Simulation summary

Q: What does HSE give for KSeF5 (Pnma)?
A: The theoretical band gap is 6.26 eV.

Task: estimate the HSE result for ScSe2S (P21/m).
Answer: theoretical band gap 0.00 eV

Q: What does r²SCAN give for YNiIn2(010) surface (Cmcm) (Y-terminated, with 2 In beneath)?
A: The tensile surface stress averaged over directions is 0.2 N/m.

Q: What does HSE give for neutral H in an interstitial position in RbLiTe (P4/nmm) (48 atoms per supercell, pure elements as reference)?
A: The formation energy is 2.12 eV.

Q: What does HSE give for Sn3TeS2Se3 (P3m1)?
A: The theoretical band gap is 0.00 eV.

Task: estimate the r²SCAN result for HfTi4Al (Cmmm).
Answer: quadrupole coupling size (Al) 4.36 MHz and highest NQR line (Al) 1.31 MHz

Task: estimate the r2SCAN+rVV10 with HSE06 band edges result for the Ca4P2O(101) [I4/mmm]/BaSnO3(100) [Pm-3m] heterojunction, fit 3.
Answer: valence offset (film less substrate) 2.29 eV and conduction offset (film less substrate) 1.74 eV

Task: estimate the r²SCAN result for Zr2S (P-3m1).
Answer: resistivity times mean free path, ρλ (in the basal plane) 35.12 10⁻¹⁶ Ω m² and resistivity times mean free path, ρλ (along c) 19.35 10⁻¹⁶ Ω m²

Q: What does r²SCAN give for the 119Sn Mössbauer spectrum of Ca2Zn2Sn3 (Cmcm)?
A: The mean isomer shift against CaSnO3 or SnO2 is 1.96 mm/s.

Task: estimate the r²SCAN result for Ca2IrAuN (P4/mmm).
Answer: states at Fermi level with spin-orbit coupling 0.33 per eV per atom

Task: estimate the r²SCAN result for Sc4RuPt2 (R-3m).
Answer: formation energy -1.03 eV per atom

Task: estimate the r2SCAN+rVV10 shifted to the HSE06 gap result for Sr4SnTe5 (I4/mmm).
Answer: refractive index at 589 nm (across c) 2.05 and refractive index at 589 nm (along c) 2.98

Q: What does HSE give for Mg4NiO5 (C2/m)?
A: The theoretical least direct gap is 5.72 eV.

Task: estimate the r²SCAN result for pyrochlore gadolinium pyrogermanate (at T = 300 K).
Answer: cubic forces at classical thermal displacements percent of harmonic 12, four phonon percent of heat carrying phonons scattering 12 and tunnelling percent of conductivity 10

Task: estimate the r2SCAN+rVV10 with HSE06 band edges result for Sb on the S site in antimony trisulfide (C2/m) (4i site at (0.13, 0, 1.07), under the growth conditions most favorable for the defect) (remark: further charges may be stable).
Answer: formation energy with Fermi level in mid gap 0.85 eV

Task: estimate the r²SCAN result for cubic NiP2 (Pa-3).
Answer: colour CIELAB (L*) 80, colour CIELAB (a*) -1, colour CIELAB (b*) -1 and colour CIELAB (C*) 2

Task: estimate the HSE result for InGa2AlP4 (I-4) (remark: without LO-TO splitting).
Answer: highest zone-center phonon 426 cm⁻¹

Q: What does r2SCAN+rVV10 give for Na2ZnHf2Se6 (C2/m)?
A: The hole mass (along b) is 0.50 m_e, the hole mass (along a) is 0.50 m_e and the hole mass (normal to the ab plane) is 9.2 m_e.

Q: What does r²SCAN give for Co2IrSb6 (P-31m)?
A: The nearest neighbours (Co–Sb) is 2.50 Å and the nearest neighbours (Ir–Sb) is 2.63 Å.

Q: What does r²SCAN give for Hf2TiIr3 (Immm)?
A: The states at the Fermi level per eV per atom of its element (Hf 5d) is 0.39, the states at the Fermi level per eV per atom of its element (Ti 3d) is 0.43 and the states at the Fermi level per eV per atom of its element (Ir 5d) is 0.15.

Task: estimate the GGA-PBEsol result for ordered Cd0.4Hg0.2Zn0.4Te (R3m) (R3m ordered phase, 30% dissimilar pairs) (remark: doubtful: the gap is so narrow that the bands may be inverted).
Answer: hole mass (harmonic mean over directions) 0.095 m_e

Q: What does MS0 give for Ti2N2O (Cmc21)?
A: The volume is 16.5 Å³ per atom.

Q: What does r²SCAN give for La2PdSi3 (P6/mmm)?
A: The permittivity at 633 nm (ε1) is 4.9 and the permittivity at 633 nm (ε2) is 19.

Task: estimate the r2SCAN+rVV10 result for BaRhAuSb2 (P4/nmm).
Answer: states at Fermi level with spin-orbit coupling 0.40 per eV per atom